Li2RuO3 (C2/m) was studied in r2SCAN, where its magnetization M equals 0.00 μ_B/atom.
Within r2SCAN, ZrTaFe (Imma, no. 74) is found to have a magnetization M of 0.00 μ_B/atom.
Within r2SCAN, NiPtCuAl (F4̄3m, no. 216) is found to have a magnetization M of 0.05 μ_B/atom.
Ce₃Si₂S₈I (C2/c, no. 15) was studied in r2SCAN, where its magnetization M equals 0.14 μ_B/atom.
VCu₃ (I4/mmm, no. 139) (fixed VNi₃ cell) was studied in r2SCAN+rVV10, where its magnetization M equals 0.48 μ_B/atom.
Fe₅Ge₇ (I4mm, no. 107) was studied in MS-PBEl, where its magnetization M equals 0.54 μ_B/atom.
Within r2SCAN, YCoC2 (Cc) is found to have a magnetization M of 0.00 μ_B/atom.
Within r2SCAN, Sc₃Se₄ (Pm3̄m, no. 221) is found to have a magnetization M of 0.00 μ_B/atom.
Sr₂CaGaO (P4/mmm, no. 123) was studied in r2SCAN+rVV10, where its magnetization M equals 0.00 μ_B/atom.
Co2WAl (Fm-3m) was studied in r2SCAN, where its magnetization M equals 0.74 μ_B/atom.
Within r2SCAN, Ca2AmNbO6 (Pc) is found to have a magnetization M of 0.60 μ_B/atom.
Within HSE06, YFe₂GeSi (I4mm, no. 107) is found to have a magnetization M of 0.51 μ_B/atom.